Computed values

formula	space group	theory	result
Hg2AuGaO4	P2/m	DFT (r2SCAN)	unit cell volume 119.1 Å³; number of formula units Z 1; volume per atom 14.89 Å³
MgScSi6	P4/mmm	DFT (r2SCAN)	unit cell volume 124.4 Å³; number of atoms in the cell 8
Pd4Bi3	I4/mmm	DFT (r2SCAN)	unit cell volume 281.7 Å³; number of formula units Z 2
Ba2MoO5	Pnma	DFT (r2SCAN)	unit cell volume 488.6 Å³; number of atoms in the cell 32